First-principles data

Hf3GaC2 (P63/mmc) by DFT-r2SCAN => ρ(300 K) 21 μΩ-cm